Calculated properties

compound; symmetry; system; method; remark; result
InPd3; Pmmn; -; GGA-PBEsol; -; lowest Γ-point phonon frequency excluding acoustic modes (imaginary reported as negative) 69.94 cm^-1
MnMo5Ta6(011); Immm; a half-occupied layer of Mn termination above Ta; r²SCAN; -; mean tensile surface stress (τ_11 + τ_22)/2 2.3 N/m
YbCrSb3; Pbcm; -; r²SCAN; -; density of electronic states at ε_F 0.44 per eV per atom
ZnInAlO4; Cmcm; Mg on In's site, in the growth that favours it most; r2SCAN with HSE06 band edges; further charges may be stable; energy of formation for net charge -1 with the electron chemical potential at the VBM 2.31 eV
monoclinic lanthanum nickel manganite; -; -; r2SCAN+U; -; "energy above the ground-state hull 0.0 meV/atom; theoretical density 6.93 g/cm³"
InLa2SrN; P4/mmm; -; GGA-PBEsol; -; "electronic DOS in a window of about ±0.2 eV centered on the Fermi energy 0.619 states/eV per atom; Voigt–Reuss–Hill shear modulus 39.89 GPa; Young's modulus (Voigt–Reuss–Hill average) 98.40 GPa; C11 124.7 GPa; C12 42.40 GPa; C13 29.80 GPa"
InAu2Ca2; P4/mbm; -; r²SCAN; -; "Ca 3d PDOS at E_F (states/eV/Ca atom) 0.43; Au 5d PDOS at E_F (states/eV/Au atom) 0.058; In 5s PDOS at E_F (states/eV/In atom) 0.045; In 5p PDOS at E_F (states/eV/In atom) 0.93"
Sn2PbAs2; R-3m; -; r2SCAN+rVV10; -; "CIELAB lightness L* 90; a* coordinate in CIELAB color space 0.00; CIE b* 0.00; C* (CIELAB color) 0.00"